First-principles data

formula  symmetry  system  functional  remark  result
Ga3AlPt4Ge4  P-43m  -2% axial strain in the [001] direction  DFT-PBEsol  -  cell volume per atom 17.5 Å³ per atom
BaScAgSe3  Cmcm  -  DFT-HSE06  -  lowest zone-center optical phonon frequency (negative if imaginary) 44.21 cm⁻¹
In6NP4As  P3m1  -  OFR2  -  calculated E_gap 0.00 eV
AlLiAs2O7  C2  -  DFT-HSE06  -  calculated E_gap 5.58 eV
C12H12CdCl2N2O2  P-1  C-site vacancy, lattice site 2i, frac. coords [0.41, 0.83, 0.52]  r2SCAN+rVV10 with HSE06 band edges  -  unpaired-electron count n_unp at a net charge of +1 1; unpaired-electron count n_unp at a net charge of 0 0.00
amorphous BSiON (19.8 at.% B, 19.8 at.% Si, 42.2 at.% O and 18.1 at.% N)  -  -  r2SCAN+rVV10  a learned potential made the glass; the cells have voids  harmonic heat capacity at 100 K 0.249 J g⁻¹ K⁻¹; harmonic heat capacity at 150 K 0.403 J g⁻¹ K⁻¹; harmonic heat capacity at 200 K 0.543 J g⁻¹ K⁻¹; harmonic heat capacity at 250 K 0.668 J g⁻¹ K⁻¹; harmonic heat capacity at 300 K 0.777 J g⁻¹ K⁻¹; harmonic heat capacity at 400 K 0.951 J g⁻¹ K⁻¹
SnMgTeO6  P321  conduction electrons  HSE06 with spin–orbit coupling  -  600 K Seebeck coefficient when doped to 1e+18 carriers per cubic centimeter -444 μV/K; 600 K Seebeck coefficient when doped to 1e+19 carriers per cubic centimeter -251 μV/K; 600 K Seebeck coefficient when doped to 1e+20 carriers per cubic centimeter -92 μV/K
amorphous C:H (40 at.% H, 2.618 g/cc)  -  -  r2SCAN+rVV10  a learned potential made the glass  Young's modulus (Y) 470.579 GPa; CN_avg 3.813; average nearest-neighbor bond length 1.499 Å; ΔE_form 0.299 eV/atom; pressure 35.667 GPa
In6Nb2Cs13As10  P-1  -  r2SCAN+rVV10  the magnetic order is undecided  max. atomic moment 0.09 μ_B; μ0M 0.01 T
AlWTi  I4mm  -  optB88-vdW  without LO-TO splitting  highest-frequency Γ mode without LO–TO splitting 332 cm⁻¹
Cu2SrSiS3Se  P1  -  PET-MAD-S 1.6 (machine-learned potential)  -  Voigt–Reuss–Hill shear modulus 19.16 GPa; polycrystalline Young's modulus (Hill) 49.94 GPa; VRH Poisson's ratio 0.303; polycrystalline P-wave velocity 4.080 km s⁻¹; aggregate shear-wave velocity VS 2.168 km s⁻¹; Debye temperature from elastic constants 260.3 K
lithium borocarbide (LiBC)  P6_3/mmc  (11-20) surface plane, 4.1 Å thick  vdW-DF-cx  -  conduction band minimum below the vacuum level 3.69 eV